Computed values

Calculations on Ba7Pd4Au intermetallic in Cm with r²SCAN yield an elastic shear modulus of 9.7 GPa, a tensile modulus of 25.6 GPa, a lateral contraction ratio ν of 0.33, a density ρ of 5.83 g/cm^3, a bulk modulus of elasticity of 24.3 GPa and a universal anisotropy index (5G_V/GR + KV/KR − 6) of 1.0.
Calculations on Al in place of Si at the interface of NiSi(010) on Si(001) (1.69×10¹⁴ per cm²) with HSE (remark: an idealized interface; the same calculation in r2SCAN failed its lab check) yield a total energy with the impurity replacing Si in the interior of Si minus that with it at the main interface site of 1.78 eV, an E(Si site, 3rd atomic layer of Si) − E(main interface site) of 1.30 eV, a relative energy (Si site in the 2nd atomic layer of NiSi vs. main interface site) of 0.05 eV, an energy of the impurity replacing Si in the third atomic layer of NiSi with respect to the main interface site of 0.00 eV and an energy for Si-site substitution in the NiSi interior with respect to the main interfacial site of 0.20 eV.
Calculations on C8H8AgF3N4O3S in P-1 with r2SCAN+rVV10 yield a C–H nearest-neighbor distance of 1.08 angstrom, a C–N nearest-neighbor distance of 1.32 angstrom, a C–F nearest-neighbor distance of 1.33 angstrom, an O–S nearest-neighbor distance of 1.45 angstrom and an Ag–N nearest-neighbor distance of 2.18 angstrom.
Calculations on C40 vanadium disilicide with r²SCAN yield a bulk resistivity times mean free path along the axis where the product is largest of 22.1 ×10⁻¹⁶ Ω m² and a degree of spin polarization of the current of -15 %.
With r2SCAN+U, we obtain for LiCr2P3O10 in P21/m a modulus of the chromium nuclear quadrupole coupling e²Qq/h of 20.4 MHz and a position of the highest-frequency peak in the chromium NQR spectrum of 10.3 MHz.
With r2SCAN+rVV10 with HSE06 band edges, we obtain for the Ga_{Sn} defect in SnF4 (tin(IV) fluoride) in I4/mmm (in the growth limit that most favours this defect) (remark: further charges may be stable) an E_form at the VBM (q = 0) of 1.24 eV and an E_form at the VBM (q = -1) of 4.08 eV.
With r²SCAN, we obtain for Nb3Ni6Al2 intermetallic in Im-3m a Ni–Al nearest-neighbor distance of 2.36 angstrom and a Nb–Ni nearest-neighbor distance of 2.68 angstrom.
Calculations on Fr2RbIrF6 (francium rubidium iridium fluoride) in Fm-3m with r²SCAN yield an energy above hull (E_hull) of 0.0 meV/atom, a density ρ of 6.78 g/cm^3 and a formation energy E_f calculated with spin–orbit coupling (SOC) of -2.511 eV/atom.
With r²SCAN, we obtain for CuSb (copper antimonide) in Cmcm an imaginary part of the dielectric constant due to interband transitions at 3 eV of 6.7 and an imaginary part of the dielectric constant due to interband transitions at 5 eV of 8.1.
With r²SCAN, we obtain for BaCo2Ge2 (barium cobalt germanide) in I4/mmm (remark: The state that began with all its spins parallel has lost its moments, and lies 26 meV per spin above this order in r2SCAN, which is far less than parallel spins do in the model. So its spins don't follow the model, and none of these values can be relied on) a Néel temperature TN of 236 K, a magnetic transition temperature (MFA) of 358 K, a TCW of -441 K and a largest spin-wave velocity of 120 km/s.
In the lab, Nd2S3 (Pnma) shows a thermal conductivity of 2.26 W/(m K) (α, 300 K, approximate) and a thermal conductivity of 2.26 W/(m K) (α, 300 K). With HSE, we obtain for Nd2S3 (neodymium(III) sulfide) in Pnma a lattice contribution to the a-axis thermal conductivity at 300 K (HSE06 + BTE) of 2.34 W/mK, a κph,b (300 K, HSE06 BTE) of 3.72 W/mK, a c-axis κl at T = 300 K obtained by solving the BTE at the HSE06 level of 1.78 W/mK, a Λ at κ_cum/κL = 0.5 (HSE06 phonon BTE, 300 K) of 22.8 nm, an isotropic average of κl at 300 K in the absence of isotopic disorder (HSE06 Boltzmann transport calculation) of 2.64 W/mK and a 4ph share of the total scattering rate of heat-carrying phonons at 300 K (HSE06 phonon BTE) of 4.5 %.
Calculations on CaBi2TeO8 in Cmmm with HSE yield a calculated band gap including spin-orbit coupling of 0.00 eV.
Calculations on the cubic NiAl(110)/tetragonal CuBSe2(110) interface with r2SCAN+rVV10 yield a shortest interatomic distance across the interface of 1.95 angstrom and an interface dipole of 0.46 eV.
With r2SCAN+rVV10 shifted to the HSE06 gap, we obtain for C30H36Br2N2O4 in P-1 a calculated onset–gap separation (E_onset − E_gap) of 0.02 eV, an α_direct at λ = 589 nm of 0.00 per μm and a theoretical maximum power conversion efficiency of a 0.5 μm thick solar cell from direct absorption of 10.8 %.
With r2SCAN+rVV10, we obtain for KLiCeS3 in P21/m a K/μ of 1.69, a speed of longitudinal sound waves of 4.18 km/s, a transverse sound velocity of 2.40 km/s, a mean sound speed of 2.67 km/s, a Debye temperature of 270 K and a κL,min of 0.58 W/mK.
With r²SCAN, we obtain for Ac2PH2I in P-3m1 a modulus of the hydrogen nuclear quadrupole coupling e²Qq/h of 0.021 MHz, a position of the highest-frequency peak in the hydrogen NQR spectrum of 0.016 MHz, a principal component of the electric field gradient at the iodine site of 13.2 ×10²¹ V/m², an EFG asymmetry parameter η at the I site of 0.00, a modulus of the iodine nuclear quadrupole coupling e²Qq/h of 219 MHz and a position of the highest-frequency peak in the iodine NQR spectrum of 65.7 MHz.